alpha-zirconium(II) iodide / r²SCAN+rVV10 shifted to the HSE06 gap / long-wavelength refractive index: 3.42 / ion-clamped dielectric constant: 11.7 / real refractive index (589 nm): 3.05 / birefringence Δn at long wavelengths: 1.816 / optical birefringence at 589 nm: 0.911 / E_onset (direct absorption, α = 1/μm): 0.85 eV
Ba1 Ca2 In2 Mg2 in R-3m, #166, Ge incorporated on the In sublattice, 1 of 8 replaced / MS0 / electronic DOS in a window of about ±0.4 eV centered on the Fermi energy: 0.510 states/eV per atom
Fm-3m TiN(100) on R-3m RbSmO2(0001) / r²SCAN+rVV10 (remark: this method failed a lab check: work of separation) / work of separation (WoS): 0.250 J/m^2
Sb2 Sn1 Zn2 in I4cm, #108 / r²SCAN+rVV10 / color coordinate L*: 80 / color coordinate a*: 1 / CIELAB b*: -5 / chroma C*: 5
Fe2 Mn1 Pt9 in P4/mmm, #123 / r2SCAN / log-log slope of magnetic moment versus volume: 0.44 / bulk modulus B: 240 GPa
Pb3O(BO3)F in Pbcm / r²SCAN+rVV10 / phonon contribution to the Helmholtz free energy (T = 50 K): 61 meV atom⁻¹ / phonon contribution to the Helmholtz free energy (T = 100 K): 56 meV atom⁻¹ / phonon contribution to the Helmholtz free energy (T = 200 K): 38 meV atom⁻¹ / phonon contribution to the Helmholtz free energy (T = 298 K): 11 meV atom⁻¹ / phonon contribution to the Helmholtz free energy (T = 600 K): -108 meV atom⁻¹ / phonon contribution to the Helmholtz free energy (T = 1000 K): -320 meV atom⁻¹
Bi1 Ca2 Mn1 O6 in Cmc21, #36 / r²SCAN+U shifted to the HSE06 gap / long-wavelength refractive index: 2.05 / ion-clamped dielectric constant: 4.21 / real refractive index (589 nm): 2.13 / birefringence Δn at long wavelengths: 0.101 / optical birefringence at 589 nm: 0.107 / reciprocal dispersive power: 15
As11 Ba20 in P-1, #2 / r²SCAN+rVV10 / E_hull: 54 meV atom⁻¹ / cohesive energy Ec: 3.69 eV/atom / density ρ: 4.56 g/cm3
Ba3 N2 Sb2 Sr3 in P63/mmc, #194, Li incorporated on the Sr sublattice / HSE06 (remark: further charges may be stable) / (2+/-) charge transition level above the VBM: 0.11 eV / (2+/-) charge transition level below the CBM: 1.23 eV
Ge1 Nb8 in Fmmm, #69 / r²SCAN+DMFT at 600 K with a fixed double counting, paramagnetic / Eg (DMFT, paramagnetic): 0.0 eV / mass enhancement m*/m from DFT+DMFT: 1.10 / DMFT-calculated electronic heat capacity coefficient per f.u.: 19.8 mJ/(mol K²) / largest single-axis instantaneous local moment from dynamical mean-field theory: 1.72 μ_B / largest long-lived local moment along one axis in paramagnetic DMFT: 0.10 μ_B
Cu2 La1 Ni3 in Cmmm, #65 / r2SCAN / DOS at EF: 0.50 per eV per atom
Al3 Ga1 N4 in Pm, #6 / r2SCAN / average net Bader charge per Ga atom: 1.65 e / average net Bader charge per Al atom: 2.49 e / average net Bader charge per N atom: -2.28 e
Hf3Pd12Ag in P4/mmm / r2SCAN / color coordinate L*: 82 / color coordinate a*: -4 / CIELAB b*: -2 / chroma C*: 4
F6 Mg1 Pd1 in R-3, #148, electron carriers / HSE06 with spin–orbit coupling (remark: The electrons are so heavy that they may hop rather than move in bands, which the calculation assumes) / thermopower at 300 K for a doping level of 1e+18 cm⁻³: -784 μV/K / thermopower at 300 K for a doping level of 1e+19 cm⁻³: -586 μV/K / thermopower at 300 K for a doping level of 1e+20 cm⁻³: -388 μV/K / thermopower at 300 K for a doping level of 1e+21 cm⁻³: -194 μV/K
C8H8OSe2 in P-1, at 2 GPa / r²SCAN+rVV10 (remark: doubtful) / average electron effective mass: 3.78 mₑ
Mo1 O8 V2 in Cmm2, #35 / r2SCAN / na: 2.577 / refractive index for light polarized along the b axis: 2.649 / n (E ∥ c): 1.972
Fe1 Mn3 Ti2 in R-3m, #166, in the Sc2Mn3Fe lattice / PBEsol / net spin moment: 0.51 μ_B/atom
Nb1 Ru1 Ta1 V1 in P4mm, #99 / r2SCAN / average net Bader charge per Ta atom: 0.45 e / average net Bader charge per Nb atom: 0.52 e / average net Bader charge per V atom: 0.30 e / average net Bader charge per Ru atom: -1.27 e
Hg1 Te5 Zn4 in R3m, #160, under 0.5 GPa / Stillinger-Weber (force field) / wavenumber of the lowest-lying optical phonon at the Brillouin zone centre (negative if imaginary): 27.08 1/cm
ScIrAs in P-62m / r2SCAN / avg. Bader vol. (Sc): 10.6 Å^3 / avg. Bader vol. (Ir): 20.4 Å^3 / avg. Bader vol. (As): 18.2 Å^3
Ir2 Sb1 Sn1 in Pmc21, #26 / r2SCAN / Ir 5d partial density of states at the Fermi level per eV per Ir atom: 0.25 / Sn 5s partial density of states at the Fermi level per eV per Sn atom: 0.028 / Sn 5p partial density of states at the Fermi level per eV per Sn atom: 0.12 / Sb 5s partial density of states at the Fermi level per eV per Sb atom: 0.035 / Sb 5p partial density of states at the Fermi level per eV per Sb atom: 0.17
zinc-blende magnesium selenide, temperature: 300 / Boltzmann equation in r²SCAN+rVV10 / mean phonon thermal conductivity κph at 300 K calculated using r2SCAN with van der Waals corrections: 25.4 W/mK / lowest directional κL at 300 K (r2SCAN, phonon BTE): 25.41 W/mK / max-to-min anisotropy ratio of the phonon thermal conductivity at 300 K from r²SCAN BTE calculations: 1.00 / r2SCAN BTE mode-averaged phonon linewidth normalized by frequency at 300 K: 0.69 % / Wigner coherence term as a fraction of the total lattice thermal conductivity at 300 K (r2SCAN, Boltzmann transport): 0.69 %
Br8 Co2 Sb1 in C2/m, #12 / HSE06 / maximum absolute site-projected moment within Co spheres: 2.59 μ_B / maximum absolute site-projected moment within Br spheres: 0.13 μ_B / maximum absolute site-projected moment within Sb spheres: 0.11 μ_B
F4 Mn1 Na1 in P21/c, #14 / r²SCAN with spin–orbit coupling / magneto-crystalline anisotropy energy density K_MCA: 0.44 MJ/m³ / E_MAE: 0.21 meV per magnetic atom / magnetocrystalline anisotropy field μ₀H_A: 1.8 T / magnetic hardness parameter κ: 1.23 / upper limit of the energy product: 73 kJ/m³ / spin part of the magnetisation: 0.60 T